Simulation summary

CrSeBr (C2/m, No. 12)
functional: rVV10
hole effective mass (harmonic mean over directions): 1.660 m0
G$_{Hill}$: 17.26 GPa
VRH-averaged elastic modulus E: 43.86 GPa
max. atomic spin moment m$_s$: 2.972 μB
polycrystalline Poisson's ratio ν (Hill average): 0.271

C$_{20}$H$_{32}$Ag$_2$N$_6$O$_6$P$_2$ (P$\bar{1}$, No. 2)
functional: r2SCAN+rVV10
hydrostatic pressure coefficient of the energy gap: -140 meV/GPa
computed derivative of the band gap with respect to ln V: 2.61 eV
computed volume deformation potential of the minimum direct band gap: 2.57 eV
hydrostatic bulk modulus: 18.6 GPa

ScRh$_3$Zn$_2$ intermetallic (P$\bar{3}$m1, No. 164)
functional: r²SCAN
bulk elastic modulus: 177 GPa

In$_2$B$_2$As$_3$Sb (Cm, No. 8), (010) surface, film 3.7 angstroms in thickness
functional: HSE06
remark: doubtful: it includes the strain energy of another functional's geometry
E$_{surf}$: 0.3 J/m2

lithium uranium iodide (Li₂UI₆) (P-31c, #163)
functional: r2SCAN+rVV10
energy above the hull (EAH): 0.0 meV/atom
cohesive energy: 3.22 eV atom⁻¹
ρ: 5.18 g/cc
formation energy E$_f$ calculated with spin–orbit coupling (SOC): -1.215 eV atom⁻¹

Ga$_2$SiTe (I$\bar{4}$2d, No. 122)
functional: r2SCANh
computed minimum vertical gap between the valence and conduction bands: 1.65 eV
computed band gap with SOC: 1.36 eV
ρ: 4.78 g/cc
energy relative to competing phases: 22 meV/atom

BaZn$_3$B$_2$O$_6$F$_2$ (P$\bar{3}$, No. 147)
functional: r²SCAN
ΔE(VB1–VB2): 0.00 eV

BaSrZnP2 (Cmc21)
functional: PBEsol
hole effective mass (harmonic mean over directions): 0.326 m0
G$_{Hill}$: 28.94 GPa
VRH-averaged elastic modulus E: 72.51 GPa
polycrystalline Poisson's ratio ν (Hill average): 0.253
polycrystalline longitudinal sound velocity: 4.412 km/s

Lu$_2$AgSn intermetallic (Fm$\bar{3}$m, No. 225)
functional: SCAN
remark: doubtful: it includes the strain energy of another functional's geometry
ΔE$_f$: -0.5 eV atom⁻¹

C$_2$H$_4$N$_4$S (P2$_1$/c, No. 14)
functional: r2SCAN+rVV10
ΔE(VB1–VB2): 0.00 eV

BaMnAs$_2$O$_8$ (C2/m, No. 12), temperature: 300 K
functional: r2SCAN+U
intragranular κ$_{lat}$ along the a axis (grain size 100 nm): 1.9 W/m-K
lattice contribution to the thermal conductivity along b within one grain of size 100 nm: 3.3 W/m-K
lattice thermal conductivity along the c axis within a single 100 nm grain: 1.2 W/m-K

barium palladium tin antimonide (Ba$_2$Pd$_6$SnSb) (C2/m, No. 12)
functional: r²SCAN
average Ba Bader charge: 1.36 e
average Pd Bader charge: -0.51 e
average Sn Bader charge: 0.35 e
average Sb Bader charge: 0.01 e

Cs$_4$Zn$_2$PbSn intermetallic (Amm2, No. 38)
functional: r²SCAN
V$_{zz}$ at the Sn nucleus: 2.20 ×10²¹ V/m²
electric field gradient asymmetry η at the tin nucleus: 0.68

scandium cobalt antimonide (Sc$_4$Co$_3$Sb$_4$) (Pm, No. 6)
functional: r²SCAN
per-atom electron population of the occupied Sb(5p) states: 3.9
mean energy of the filled antimony 5p states measured from the Fermi level: -3.59 eV

barium zinc germanide (Ba$_3$Zn$_3$Ge$_2$) (Cmcm, No. 63)
functional: r²SCAN
average volume per atom: 30 Å³ per atom

a-La$_{19.3}$Hf$_{18.5}$O$_{54.7}$N$_{7.5}$
functional: r²SCAN
remark: a learned potential made the glass
static dielectric constant: 22.044